Computed values

Within PBEsol, a (101) slab of tetragonal AgSn (No. 87) (8.9 Å film) is found to have an electron work function of 4.29 eV.
Within HISS, a (0001) slab of trigonal Pt₇Pd₂ (No. 162) (20.3 Å film) is found to have an electron work function of 6.00 eV.
A thin (001)-oriented layer of ordered Ba₀.₇₅Sr₀.₂₅ (about 14 Å thick ({110} on the underlying cubic axes)) was studied in PBEsol, where its electron work function equals 2.51 eV.
Within r2SCAN, the (010) surface of Pd2Au3In8 (Cmmm) (13.0 Å film) is found to have an electron work function of 4.36 eV.
A (110) slab of tetragonal AuGeP₂ (No. 122) (3.9 Å film) was studied in r2SCAN, where its electron work function equals 5.22 eV.
Within r2SCAN, a (001) slab of tetragonal LuCu₂Si₂ (No. 139) (Si-terminated, with Lu beneath) is found to have an electron work function of 5.04 eV.
Within r2SCAN, the (110) surface of InIrO4 (P2/c) is found to have an electron work function of 6.57 eV.
A (100) slab of monoclinic FeCoSn₂ (No. 10) (terminated by half a layer of FeCo, with 3 Sn beneath) was studied in r2SCAN, where its electron work function equals 4.15 eV.
A (010) slab of orthorhombic TaNb₂ (No. 65) (20.8 Å film) was studied in r2SCAN, where its electron work function equals 4.69 eV.
A thin (100)-oriented layer of MgSnP (about 9 Å thick (on the ordered crystal's own axes)) was studied in rVV10, where its electron work function equals 3.75 eV.
Within LDA, the (11-1) surface of TiGeSi (C2/c) is found to have an electron work function of 4.61 eV.
Within r2SCAN, a (101̄4) slab of hexagonal ErPd₃Zn₂ (No. 194) is found to have an electron work function of 4.06 eV.